DFT results

r2SCAN predicts that DyAgSn [P63mc] has a Bader partial charge averaged over Dy sites of 1.55 e, a Bader partial charge averaged over Ag sites of -0.77 e and a Bader partial charge averaged over Sn sites of -0.78 e.
r2SCAN gives SrCa2SnO [P4/mmm] a solar energy absorption of an opaque layer of 65 %, a visible transmittance T_vis at a film thickness of 10 nm of 43 %, a hyperbolic spectral bandwidth Δ(ħω) of 0.00 eV and a ⟨ε2^inter⟩ (800–2500 nm) of 7.0.
PET-OMat-S (machine-learned potential) predicts that Fe9Al8In4 [P1] has a transverse sound velocity vt of the polycrystalline aggregate of 3.070 km s⁻¹ and a θD from the mean sound velocity of 413.7 K.
r2SCAN+rVV10 predicts that a SnNb2O6(100)/Rb2O(111) junction has an ideal work of separation of 1.18 J m-2, a shortest film–substrate distance of 1.99 Å and an interface dipole potential step ΔV of 2.63 eV.
r2SCAN predicts that V6ZnGa [Amm2] has a V 3d electron count per atom (filled states) of 4.0, an occupied V 3d band center relative to the Fermi level of -1.40 eV, a Zn 3d electron count per atom (filled states) of 9.9, an occupied Zn 3d band center relative to the Fermi level of -7.19 eV, a Ga 4s electron count per atom (filled states) of 1.2 and an occupied Ga 4s band center relative to the Fermi level of -7.20 eV.
r2SCAN gives Ba4Ir2O9 [P-3m1] a first moment of the normalized phonon density of states of 274 1/cm, a Debye temperature from the mean lattice vibrational frequency of 525 K, a max. phononic bandgap width of 129 1/cm, a zero-point vibrational energy of 50.9 meV per atom and an isochoric specific heat capacity (298 K) of 0.290 J g⁻¹ K⁻¹.
HSEsol gives Al2In2NPAs2 [Pmm2] a calculated VBM–CBM gap of 0.00 eV.
r2SCAN + spin-orbit coupling predicts that AlTaS4 [P2/m] (remark: The undoped crystal's own electrons and holes change the coefficient by 10 μV/K or more up to 10¹⁸ per cm³ at 300 K, up to 10²⁰ at 600 K and up to 10²⁰ at 900 K, and the second set's often at heavier doping and lower temperature too. Those values, of which some even have their sign reversed, hang on the gap, and on giving electrons and holes the same relaxation time. r2SCAN usually makes a gap too narrow. HSE06 gives these bands a gap of 0.55 eV) has a largest principal value of the undoped σ/τ tensor at 300 K of 0.12 ×10¹⁸ per Ω m s, a largest principal value of the undoped σ/τ tensor at 600 K of 2.7 ×10¹⁸ per Ω m s, a largest principal value of the undoped σ/τ tensor at 900 K of 10 ×10¹⁸ per Ω m s, a σ2/τ (undoped, 300 K) of 0.069 ×10¹⁸ per Ω m s, a σ2/τ (undoped, 600 K) of 1.1 ×10¹⁸ per Ω m s and a σ2/τ (undoped, 900 K) of 3.1 ×10¹⁸ per Ω m s.
HSE06 gives SrMg2Al2 [I4/mmm] a density of states within about 0.2 eV of the Fermi energy of 0.427 states/eV per atom.
r2SCAN with HSE06 band edges gives the N_i defect in Na2Li(NH2)3 [P42/m] a ZPL (e⁻ capture at q = +1) of 2.62 eV and a relaxation energy for electron capture in charge state +1 of 1.69 eV.
PBEsol gives Li4Pb2S5O [Cm] a θD from the mean sound velocity of 181.9 K.
r2SCAN predicts that BaLuIO6 [P312] has an energy above hull (E_hull) of 0.0 meV per atom, an atomisation energy per atom of 4.81 eV/atom, a mass per unit volume of 5.97 g/cm^3 and a formation enthalpy with spin-orbit coupling of -2.061 eV/atom.
PBEsol+DMFT gives GaCoF6 [R-3] (at 10 GPa) a maximum long-time d-shell magnetic moment in the paramagnetic phase of 3.807 μB and a largest instantaneous d-electron local moment of 3.829 μB.
r2SCAN gives Sc3ZrNi [C2/m] a Sc-3d N(EF) per eV per Sc atom of 0.91, a Zr-4d N(EF) per eV per Zr atom of 1.24 and a Ni-3d N(EF) per eV per Ni atom of 0.51.
r2SCAN-L gives Sc4MgZnGa2 [P4/mmm] a density of states within about 0.2 eV of the Fermi energy of 0.702 states/eV per atom.
r2SCAN gives ScNiZnIn [F-43m] an ε2^inter(3 eV) of 16 and an ε2^inter(5 eV) of 7.6.